First-principles data

Task: estimate the r2SCAN meta-GGA result for RbTmMo2O8 in C2/c (remark: 4f levels left out).
Answer: calculated electronic band gap 3.5 eV

Task: estimate the LDA (VWN) result for Pd6Ag2B in Fm-3m.
Answer: calculated electronic band gap 0.0 eV

Task: estimate the M11 result for Ag2CdSnTe4 in I-42m (+1% strain applied along the [001] axis).
Answer: calculated electronic band gap 4.5 eV

Task: estimate the r2SCAN meta-GGA result for Rh2CoGa in Fm-3m.
Answer: calculated electronic band gap 0.0 eV